First-principles data

MoWNb (space group P3m1) / r2SCAN meta-GGA / Fermi-level density of states 0.45 per eV per atom
V2BaLi2O7 (space group R32) / r2SCAN meta-GGA / E(VB) − E(VB−1) 0.03 eV
HgCdSeS (space group R3m), Se vacancy, in the growth that favours it most / r2SCAN+rVV10 with HSE06 band edges (remark: further charges may be stable) / formation energy with the Fermi level at midgap 0.92 eV
In2Ag2SiS6 (space group Cc) / r2SCAN + spin-orbit coupling / undoped Seebeck coefficient along the best-conducting direction at 900 K -750 μV/K / S (undoped, second-best conducting axis, 900 K) -728 μV/K / S (undoped, third-best conducting axis, 900 K) -629 μV/K
FeNi4Ir2 (space group C2/m) / r2SCAN + spin-orbit coupling / E_MAE 1.0 meV per magnetic atom / μ₀H_a 25 T / magnetic hardness parameter 3.54 / theoretical maximum energy product 200 kJ/m³ / spin-only magnetisation 1.00 T
Ga7Te10 (space group R32), electrons / HSE06 hybrid DFT / Seebeck coefficient at room temperature and a carrier concentration of 1e+18 cm⁻³ -612 μV/K / Seebeck coefficient at room temperature and a carrier concentration of 1e+19 cm⁻³ -415 μV/K / Seebeck coefficient at room temperature and a carrier concentration of 1e+20 cm⁻³ -227 μV/K / Seebeck coefficient at room temperature and a carrier concentration of 1e+21 cm⁻³ -69 μV/K
La3GaO6 (space group Cmc21), (010) surface, ending in 2 O over O, from the bulk band edges / HSE06 hybrid DFT / surface electron affinity χ 0.86 eV
Cu2PtFe (space group I-4m2) / DFT (PBEsol) / elastic modulus C33 259.6 GPa / elastic modulus C44 96.22 GPa / Hill-averaged Poisson ratio 0.350 / longitudinal sound velocity v_l (polycrystalline) 4.775 km s⁻¹ / transverse elastic wave velocity in the polycrystal 2.295 km s⁻¹ / Debye temperature (elastic) 331.6 K
C4H8CoO7 (space group P-1) / r2SCAN+U+rVV10 / shortest H–O distance 0.97 angstrom / shortest H–C distance 1.08 angstrom / shortest C–O distance 1.26 angstrom / shortest Co–O distance 2.04 angstrom
Pd4SrSi4 (space group P4_2/nmc) / r2SCAN meta-GGA / strontium 4d density of states at the Fermi energy per eV per strontium atom 0.30 / palladium 4d density of states at the Fermi energy per eV per palladium atom 0.20 / silicon 3p density of states at the Fermi energy per eV per silicon atom 0.31
Al3In3Sb2As4 (space group P3m1), under an applied pressure of 1 GPa / r2SCAN meta-GGA / V/N 27.3 Å^3/atom
C14H12N6O6Zn (space group P2_1/c) / r2SCAN+rVV10 / theoretical smallest direct gap 2.39 eV